{"formula": "Li3PtGe2", "sg": "I41/amd", "xc": "PBEsol with the coupling to phonons", "Sommerfeld coefficient γ [mJ/(mol K²)]": 5.25}
{"formula": "Sr2CaSn2N2", "sg": "P2_1/m", "xc": "PBEsol with the coupling to phonons", "Sommerfeld coefficient γ [mJ/(mol K²)]": 3.58}